| crystal | space group | method | volume of the conventional unit cell [Å³] | number of atoms in the cell | volume per atom [Å³] |
|---|---|---|---|---|---|
| silver uranium tungsten oxide Ag2UW2O10 | Pnma | DFT-r2SCAN | 808.8 | 60 | 13.48 |